Formula, Symmetry, System, Functional, Remark, Result
Hf0.952Co0.048Se2, P-3m1, disordered solid solution, r²SCAN+rVV10, -, ΔE_mix 18.9 meV per atom; interaction parameter Ω 1.250 eV per shared site; net spin magnetic moment per atom 0.00 Bohr magnetons per atom; mass density 7.38 g/cm³; excess volume over the linear Vegard interpolation between end members 0.0 %
K2Li2HfS4, C2/m, -, r2SCAN, -, mean Bader effective charge Q_B of K 0.82 e; mean Bader effective charge Q_B of Li 0.87 e; mean Bader effective charge Q_B of Hf 2.28 e; mean Bader effective charge Q_B of S -1.41 e
Y2NiAs2, P63/mmc, -, r2SCAN, -, "absorption cross section per particle volume (C_abs/V) for a small sphere immersed in water, 400 to 700 nm 14 μm²/μm³; absorption cross section per particle volume (C_abs/V) for a small sphere immersed in water, 700 to 1350 nm 5.3 μm²/μm³"
AuGa2 on InAlAs2(110), -, -, r2SCAN, -, specific interfacial energy 0.679 J/m²
tetragonal BaTiO3(100)/tetragonal BaWO4(001) junction, -, -, r²SCAN+rVV10, -, interfacial work of separation 1.10 J/m²; minimum interfacial distance 2.18 angstrom
Ni3Rb2S4, Fmmm, temperature: 300 K, r2SCAN, -, frequency at 50% cumulative lattice thermal conductivity for 100 nm grains 69 cm^-1; frequency at 90% cumulative lattice thermal conductivity for 100 nm grains 177 cm^-1
Ag2CaIn4, Pnma, -, r2SCAN, -, distance between the nearest silver and indium atoms 2.84 angstrom; distance between the nearest calcium and indium atoms 3.31 angstrom
Pt3Ta2Zn, P4/mmm, -, r2SCAN, -, 5d-projected electron count per Ta site in the occupied bands 4.0; occupied Ta 5d band center relative to the Fermi level -2.94 eV; 5d-projected electron count per Pt site in the occupied bands 9.0; occupied Pt 5d band center relative to the Fermi level -4.30 eV; 3d-projected electron count per Zn site in the occupied bands 10; occupied Zn 3d band center relative to the Fermi level -7.73 eV
Ca4NPTe, Cmcm, cell parameters taken from Ca4NAsTe, PBEsol, -, frequency of the lowest Γ-point optical mode (negative values denote imaginary frequencies) -33.91 cm^-1
IrNi2Pt7, Cm, -, r2SCAN, doubtful: it includes the strain energy of another functional's geometry, mixing enthalpy with respect to R-3m Ir4Ni and R-3m Pt4Ni 33.49 meV per atom
AlDy, Pbcm, -, r2SCAN, -, C44 46.5 GPa; C55 36.2 GPa; C66 56.4 GPa
AuIrF6, P-1, -, r²SCAN+rVV10, -, average vibrational frequency of the gold atoms 98 cm^-1; average vibrational frequency of the iridium atoms 191 cm^-1; average vibrational frequency of the fluorine atoms 323 cm^-1